Calculated properties

Crystal & Symmetry & Theory & Result \\
\hline
Ir$_7$In intermetallic & Fm$\bar{3}$m & r2SCAN & unit-cell volume (Z = 4) 471.6 Å³; volume per atom 14.74 Å³ \\
double perovskite Sr$_2$AlTaO$_6$ & Fm$\bar{3}$m & PBEsol & unit-cell volume 470.5 Å³; number of atoms in the cell 40 \\